Sc2InGaN4 [P4mm] by HSE06 -> unit cell volume 90.02 Å³, number of formula units Z 1